Calculated properties

compound, space group, theory, mean Bader basin volume (Sr) [Å³], mean Bader basin volume (Ca) [Å³], mean Bader basin volume (Pd) [Å³], mean Bader basin volume (Pt) [Å³], mean Bader basin volume (B) [Å³]
B2 Ca2 Pd6 Pt1 Sr1, "R-3m, No. 166", DFT (r2SCAN), 16.3, 14.2, 19.4, 26.3, 7.5